First-principles data

YHfN (R-3m, No. 166) was studied in r2SCAN, where its volume of the conventional unit cell (hexagonal axes, Z = 6) equals 323.1 Å³.

Al₄HfTiO₁₀ (Amm2, No. 38) was studied in LDA, where its cell volume V equals 330.5 Å³ and its number of formula units Z equals 2.

TiTa₂Ru (I4/mmm, No. 139) was studied in r2SCAN, where its conventional cell volume equals 262.0 Å³ and its number of formula units Z equals 4.

Within r2SCAN, NaZnAs (P4/nmm, No. 129) is found to have a conventional cell volume (6 atoms) of 120.9 Å³.

SrZnO2 (Pnma) was studied in r2SCAN, where its unit cell volume equals 220.2 Å³ and its number of formula units Z equals 4.

MnRu₂Al₃ (P4/mmm, No. 123) was studied in r2SCAN, where its volume of the conventional unit cell equals 81.90 Å³ and its number of atoms in the cell equals 6.

La₃UO₇ (Cmcm, No. 63) was studied in r2SCAN+U, where its volume of the unit cell equals 715.4 Å³ and its number of atoms in the cell equals 44.

HfTaRu₂O₈ (C2/m, No. 12) was studied in MACE-MPA-0 (machine-learned potential), where its unit-cell volume equals 282.6 Å³ and its number of formula units Z equals 2.

LaMg2SnSi (I4mm) was studied in r2SCAN, where its volume of the conventional unit cell equals 241.4 Å³ and its number of formula units Z equals 2.

Within r2SCAN, Y2Ga3Sn (Pmm2) is found to have a cell volume of 132.8 Å³ and a number of formula units Z of 1.

ScInSe₂ (Cm, No. 8) was studied in BEEF-vdW, where its volume of the conventional unit cell (Z = 2) equals 214.0 Å³.

Within PBE, RbHf₂AsS₃ (Pm, No. 6) is found to have a unit cell volume (Z = 1) of 199.4 Å³ and a volume per atom of 28.48 Å³.

Al₂CrTi₂O₈ (Pc, No. 7) was studied in r2SCAN+U, where its volume of the unit cell (26 atoms) equals 248.6 Å³.

monoclinic ZnMoO₄ was studied in r2SCAN+rVV10, where its unit-cell volume (12 atoms) equals 129.2 Å³ and its volume per atom equals 10.77 Å³.

MoPt₅ (P-62m, No. 189) was studied in OFR2, where its unit-cell volume (Z = 1) equals 90.55 Å³.

InAlPSb (P3m1, No. 156) was studied in PET-MAD-S 1.6 (machine-learned potential), where its conventional cell volume equals 109.9 Å³ and its number of formula units Z equals 1.